[r2SCAN+rVV10] ZnInGaTeSe₃ (P1), T/K = 300: grain-interior phonon thermal conductivity parallel to a at 100 nm grain size = 2.5 W m-1 K-1, phonon thermal conductivity in the b direction inside one 100 nm grain = 2.6 W m-1 K-1, c-axis lattice thermal conductivity of a single 100 nm grain = 3.3 W m-1 K-1
[r²SCAN] YCoRh2C (P4/mmm): plasma frequency = 1.66 eV, Fermi velocity v_F (rms) = 2.08 ×10⁵ m/s, ρ·λ = 41.2 ×10⁻¹⁶ Ω m², minimum plasma energy ħω_p = 1.54 eV, maximum plasma frequency = 1.72 eV, resistivity–mean free path product along the best axis = 39.0 ×10⁻¹⁶ Ω m²
[r²SCAN] LiTl (Cmce): plasma frequency = 3.28 eV, Fermi velocity v_F (rms) = 5.30 ×10⁵ m/s, ρ·λ = 26.1 ×10⁻¹⁶ Ω m², minimum plasma energy ħω_p = 3.01 eV, maximum plasma frequency = 3.61 eV, resistivity–mean free path product along the best axis = 22.8 ×10⁻¹⁶ Ω m²
[GGA-PBEsol] MgBeSi₂P₄ (I4̄): volume = 18.6 A^3/atom
[r2SCAN+rVV10] Cs₂PuBr₆ (Fm3̄m): magnitude of the spin contribution to the plutonium magnetic moment in the presence of SOC = 3.81 μB
[r2SCAN with HSE06 band edges] CaZnOS (P6₃mc), vanadium atom occupying a zinc lattice site (remark: further charges may be stable): number of unpaired spins in charge state +3 = 0.00, number of unpaired spins in charge state +2 = 1, number of unpaired spins in charge state +1 = 2, number of unpaired spins in charge state 0 = 3, number of unpaired spins in charge state -2 = 3
[a photovoltaic cell's simulation (drift-diffusion, with HSE06's gap and AMSET on r2SCAN+U's bands)] Ti₂SnO₆ (P3̄1m): photovoltaic efficiency η in sunlight = 0 %
[HSE] Ti₂ZrNi₄Sb₄ (I4̄2m): density ρ = 7.342 g cm⁻³, mean nearest-neighbour distance = 2.519 angstrom, length of lattice vector a = 5.929 angstrom, cell length c = 11.69 angstrom, average distance from Ti to its 4 nearest neighbors = 2.507 angstrom
[r²SCAN] Sr₃GeO₅ (P4/ncc), T/K = 300: median MFP of heat-carrying phonons = 9.6 nm, median heat-carrier speed = 2.2 km/s, median lifetime of heat-carrying phonons = 4.7 ps
[r2SCAN+U] Ba₃Ce₂O₅Cl₂ (I4/mmm): total magnetic moment per atom = 0.00 μB per atom
[LDA] UGeS (I4/mmm): total magnetic moment per atom = 0.52 μB per atom
[HSE] IrV₃O₉ (C2/c), antisite vanadium on the iridium sublattice (remark: further charges may be stable): trap level E_t − E_v (+/0) = 0.44 eV, trap depth E_c − E_t (+/0) = 1.23 eV
[HSE] NdBi₂O₄Br (P4/mmm), antisite bromine on the oxygen sublattice (Br_O) (remark: further charges may be stable; 4f levels left out): trap level E_t − E_v (+/0) = 2.14 eV, trap depth E_c − E_t (+/0) = 0.00 eV
[r²SCAN] Ti3FeN (Cmcm): minimum Ti–N interatomic distance = 2.09 angstrom, minimum Ti–Fe interatomic distance = 2.43 angstrom
[Boltzmann equation in r2SCAN] Cu₂ZnIn₂S₅ (Cm): off-diagonal fraction κ_OD/κ_L at 300 K (BTE, r2SCAN) = 1.65 %, highest-to-lowest directional ratio of lattice thermal conductivity κ_l at 300 K obtained by solving the BTE with r2SCAN force constants = 1.17, lowest directional κ_L at 300 K (r2SCAN, phonon BTE) = 7.56 W m-1 K-1, mean ratio of phonon line width to phonon frequency at 300 K (DFT-BTE, r2SCAN) = 2.14 %, r2SCAN direction-averaged lattice thermal conductivity κ_L at 300 K = 8.08 W m-1 K-1
[r2SCAN+rVV10] YAgMgTe₃ (P2₁/m): electron density-of-states effective mass = 0.62 m₀, 300 K effective density of conduction-band states N_C = 1.2e+19 per cm³, E_CB2 − E_CB1 = 0.46 eV, valence-band hole effective mass = 0.47 m₀, DOS effective mass m*_DOS (holes) = 0.75 m₀, effective density of states in the valence band at 300 K = 1.6e+19 per cm³
[r2SCAN+rVV10] film of hexagonal Ta₂AlC(0001) on orthorhombic dicalcium germanide (001): minimum atom–atom distance between film and substrate = 2.78 angstrom, interface dipole potential step ΔV = 2.43 eV
[r2SCAN+D4] zinc blende GaP: length of lattice vector a = 5.431 angstrom [measured: a = 5.449 Å (cubic, 300 K)]
[r²SCAN] CaYIn₄ (Pmmm): spectral reflectance R(λ) at 450 nm = 59 %, spectral reflectance R(λ) at 550 nm = 62 %, spectral reflectance R(λ) at 633 nm = 63 %, spectral reflectance R(λ) at 650 nm = 62 %
[GGA-PBEsol] Mg₂ZnO₃ (Cc), biaxially strained by +1.2% in the (001) plane: volume = 12.1 A^3/atom
[r²SCAN] zinc oxide (0001̄) covered by Sc₂Sb: specific interface energy γ_i = -5.16 J/m2
[r2SCAN+U] LiCoBO₃ (P1̄): magnitude of the Co quadrupole coupling constant = 50.5 MHz, max. NQR freq. (Co) = 10.8 MHz, principal component of the electric field gradient at the boron site = 2.72 ×10²¹ V/m², quadrupole asymmetry parameter for boron = 0.14, magnitude of the B quadrupole coupling constant = 2.67 MHz, max. NQR freq. (B) = 1.34 MHz
[r2SCAN+SOC] InMo₃Te₃ (P6₃/m), hole carriers (remark: The undoped crystal's own electrons and holes change the coefficient by 10 μV/K or more up to 10²⁰ per cm³ at 300 K, up to 10²⁰ at 600 K and up to 10²⁰ at 900 K, and the second set's often at heavier doping and lower temperature too. Those values, of which some even have their sign reversed, hang on the overlap, and on giving electrons and holes the same relaxation time. r2SCAN can close a real gap): thermoelectric power at 600 K and a carrier density of 1e+18 cm⁻³ = 2 μV/K, thermoelectric power at 600 K and a carrier density of 1e+19 cm⁻³ = 2 μV/K, thermoelectric power at 600 K and a carrier density of 1e+20 cm⁻³ = -1 μV/K, thermoelectric power at 600 K and a carrier density of 1e+21 cm⁻³ = -20 μV/K
[r²SCAN] ScIr₂Al (Fm3̄m): orbital-resolved DOS at E_F for Sc 3d (eV⁻¹ per Sc atom) = 0.038, orbital-resolved DOS at E_F for Ir 5d (eV⁻¹ per Ir atom) = 0.076, orbital-resolved DOS at E_F for Al 3p (eV⁻¹ per Al atom) = 0.016